Simulation summary

monoclinic Ag1 Au4 In1 in C2/m, no. 12 | DFT (r2SCAN) | 400–700 nm absorption cross section per volume of a sphere in water in the small-particle limit 26 μm²/μm³ | 700–1350 nm absorption cross section per volume of a sphere in water in the small-particle limit 1.7 μm²/μm³
tetragonal Cu1 Ge1 In1 S4 in I4̄, no. 82 | DFT (r2SCAN) | hull distance 0.0 meV/atom | crystal binding energy relative to isolated atoms 3.69 eV atom⁻¹ | density 4.02 g/cm3; vs measured: Cu1 Ge1 In1 S4 (tetragonal): density = 4.0777 g/cm³ (calculated from X-ray cell)
triclinic Ge1 Lu12 O42 Si1 Zr10 in P1, no. 1, (1̄11) slab | DFT (r2SCAN) (remark: may be polar) | E_surf 1.3 J m-2
hexagonal Ag1 Gd1 O2 in P6₃/mmc, no. 194 | hybrid DFT (HSE06) | calculated bandgap 3.9 eV
rhombohedral Br8 Na3 Tl3 Zn1 in R3̄m, no. 166 | r2SCAN+rVV10 | average net Bader charge per Na atom 0.87 e | average net Bader charge per Tl atom 0.67 e | average net Bader charge per Zn atom 1.10 e | average net Bader charge per Br atom -0.72 e
monoclinic Ba5 Ga1 I5 in C2/m, no. 12 | r2SCAN+rVV10 | formation energy per atom -1.5 eV atom⁻¹
monoclinic N1 O1 Se2 Sm3 in C2/m, no. 12 | r2SCAN shifted to the HSE06 gap | n(589 nm) at 37° from c 2.56 | refractive index for 589 nm light polarised at an angle of 45° to the a-axis 2.62 | index of refraction for b-polarized light (589 nm) 2.64
rhombohedral Cs2 H1 I1 in R3̄m, no. 166 | r2SCAN+rVV10 | hull distance 56 meV/atom | crystal binding energy relative to isolated atoms 2.33 eV atom⁻¹ | density 3.81 g/cm3 | formation energy with SOC -0.989 eV atom⁻¹
wurtzite aluminum nitride, vacancy-mediated Sn diffusion on the Al sublattice, q = -2 | DFT (r2SCAN) (remark: this method missed its lab check) | diffusion barrier in the (0 0 1) plane 2.73 eV
P63/mmc GaS(0001) on R-3c AlF3(0001) | r2SCAN+rVV10 | separation work 0.149 J m-2 | shortest interatomic distance across the interface 3.01 Å | interfacial dipole energy -0.0465 eV
Sr2OI2 in Ibam | r2SCAN+rVV10 | mean atoms-in-molecules (AIM) basin volume for Sr 19.9 Å³ | mean atoms-in-molecules (AIM) basin volume for O 17.2 Å³ | mean atoms-in-molecules (AIM) basin volume for I 49.6 Å³
tetragonal GeO₂ (germanium dioxide) in I4₁/amd, no. 141 | r2SCAN+SOC (remark: doubtful) | directionally averaged hole effective mass (harmonic mean) 1.967 m₀
Tb2Mg3Ni2 in Cmmm | DFT (r2SCAN) | Tb 5d projected DOS at the Fermi level (states/eV per Tb atom) 0.88 | Ni 3d projected DOS at the Fermi level (states/eV per Ni atom) 0.48
LiCl in P63mc | DFT (r2SCAN) | avg. on-site spring constant k of Li 45 N/m | avg. on-site spring constant k of Cl 56 N/m
triclinic K₂Mg(H₂P₂O₇)₂·2H₂O in P1̄, no. 2 | DFT (r2SCAN) | electron polaron coupling constant α 3.38 | e⁻ polaron binding energy 205 meV | polaron mass for electrons 1.1 m₀ | mean LO phonon frequency ωLO 58 meV
triclinic C₂₄H₂₄CoN₆O₄ in P1̄, no. 2 | r2SCAN+rVV10 | effective mass of holes in the a direction 4.5 m₀
orthorhombic ordered In₁.₅Ga₀.₅F₃ in Fmmm, no. 69 | hybrid DFT (HSE06) | calculated bandgap 1.8 eV
trigonal Pt1 S3 Te1 Zr1 in P3m1, no. 156 | r2SCAN+rVV10 (remark: without LO-TO splitting) | highest phonon wavenumber at q = 0 (without LO–TO splitting) 335 cm⁻¹
tetragonal Ag2 Au1 Mn1 in I4̄m2, no. 119 | DFT (r2SCAN) | ρλ along the worst axis 12.4 ×10⁻¹⁶ Ω m²
monoclinic C₁₁H₁₁FN₂O in P2₁, no. 4 | r2SCAN+rVV10 | effective mass of holes in the b direction 4.6 m₀ | effective mass of holes at 2° to the a-axis 7.0 m₀
triclinic F1 La3 Mo4 O16 in P1̄, no. 2, La-site vacancy (V_La), 2i site, fractional coordinates 0.11, 0.16, 0.24, growth regime where this defect forms most readily | r2SCAN with HSE06 band edges | midgap formation energy 3.45 eV
rhombohedral ordered AlAs₀.₂Sb₀.₈ in R3m, no. 160 | DFT (r2SCAN) | directionally averaged hole effective mass (harmonic mean) 0.217 m₀
La2Mn4AlGa3C2 in I4mm | MACE-MPA-0 (machine-learned potential) | formation energy per atom -0.4 eV atom⁻¹
orthorhombic Ga1 In1 Se3 in Cmc2₁, no. 36 | r2SCAN+rVV10 and r2SCAN | vibrational frequency with the highest IR intensity 173 cm⁻¹ | intensity of the strongest IR band 227 km/mol | IR intensity summed over all modes 1094 km/mol | maximum polar-mode LO frequency ωLO 293 cm⁻¹